Simulation summary

1. LaZn3 (Pm-3m): rev-vdW-DF2 unit cell volume (Z = 1) 87.70 Å³
2. Mg6Se5S (C2/m): r²SCAN+rVV10 unit cell volume (24 atoms) 475.7 Å³, volume per atom 19.82 Å³
3. Cs2NbF4 (I4/mmm): DFT (r2SCAN) unit cell volume 279.7 Å³, number of atoms in the cell 14, volume per atom 19.98 Å³
4. Fr2PtH4 (I4/mmm): r²SCAN+rVV10 unit cell volume 343.6 Å³, number of atoms in the cell 14, volume per atom 24.54 Å³
5. MgPdCuZn (F-43m): DFT (r2SCAN) unit cell volume (Z = 4) 227.5 Å³
6. rubidium tetrachloroferrate(III) (RbFeCl4) (P21/m): r²SCAN+U+rVV10 unit cell volume 345.6 Å³, number of formula units Z 2
7. zinc-blende GaN (F-43m): DFT (LDA) unit cell volume (8 atoms) 89.18 Å³
8. C6H8N2O2 (P21/c): PET-OMat-S+D3(BJ) (machine-learned potential) (remark: doubtful: it relaxed to a cell whose proportions differ from the given one's by over 8%) unit cell volume 313.4 Å³, number of atoms in the cell 36